With r²SCAN+U, we obtain for rhombohedral LiMn3(HSeO3)6(SeO3)2 [R-3, no. 148] an electron effective mass in the ab plane of 1.1 m₀ and a c-axis electron effective mass of 12 m₀.

Calculations on SnO2 [I4/m] with r2SCAN meta-GGA yield an electron effective mass in the ab plane of 0.36 m₀ and a c-axis electron effective mass of 0.27 m₀. When SnO2 (P42/mnm) is measured, the electron mass is 0.3 m_e (in the basal plane, directional mass) and the electron mass is 0.23 m_e (along c, directional mass).

Calculations on TlLuP2S6 [P21] with r2SCAN meta-GGA yield an electron effective mass along the b axis of 1.2 m₀, an effective electron mass at 18° to the [10−1] direction of 1.3 m₀ and an effective electron mass at 8° to the [101] direction of 2.0 m₀.

Calculations on rhombohedral CaPbLa2O6 [R3, no. 146] with r2SCAN meta-GGA yield an electron effective mass in the ab plane of 1.0 m₀ and a c-axis electron effective mass of 0.73 m₀.

Calculations on monoclinic BeICl [C2/m, no. 12] with r²SCAN+rVV10 yield a me* (12° from c*) of 0.70 m₀, an electron effective mass along the b axis of 0.73 m₀ and a me* (12° from [100]) of 2.8 m₀.

Calculations on hexagonal ordered LiBaSb0.5As0.5 [P-6m2, no. 187] with r²SCAN+rVV10 yield an electron effective mass in the ab plane of 0.34 m₀ and a c-axis electron effective mass of 0.82 m₀.

Calculations on triclinic MgMn5Ti(PO4)6 [P1, no. 1] with r²SCAN+U yield an effective electron mass at 5° to the [11−1] direction of 1.6 m₀, an effective electron mass at 17° to the [101] direction of 6.9 m₀ and an effective electron mass at 22° to the [1−10] direction of 18 m₀.

Calculations on monoclinic Ba2W3O10 [C2/m, no. 12] with r²SCAN+U yield an effective mass of conduction electrons along a direction inclined 23° to the reciprocal lattice vector a* of 1.7 m₀, an electron effective mass along the b axis of 2.4 m₀ and a me* (23° from [001]) of 2.7 m₀.

Calculations on pseudobrookite cobalt dititanate with r²SCAN+U yield an electron effective mass along the a axis of 1.3 m₀ and a c-axis electron effective mass of 4.4 m₀.

With r2SCAN meta-GGA, we obtain for orthorhombic Ba2RuO3 [Immm, no. 71] an electron effective mass along the a axis of 0.67 m₀, an electron effective mass along the b axis of 1.0 m₀ and a c-axis electron effective mass of 28 m₀.

Calculations on tetragonal SrPr2Sc2O7 [I4/mmm, no. 139] with r2SCAN meta-GGA yield an electron effective mass in the ab plane of 0.65 m₀ and a c-axis electron effective mass of 0.73 m₀.

Calculations on hexagonal CsGa3(SeO3)2F6 [P63mc, no. 186] with r2SCAN meta-GGA yield an electron effective mass in the ab plane of 3.9 m₀ and a c-axis electron effective mass of 7.5 m₀.